Simulation summary

| compound | symmetry | method | smallest first-neighbour distance of sulfur [Å] | maximum distance from S to its first-shell neighbors [Å] |
|---|---|---|---|---|
| TaWS5 | C2/c | DFT (r2SCAN) | 2.314 | 2.956 |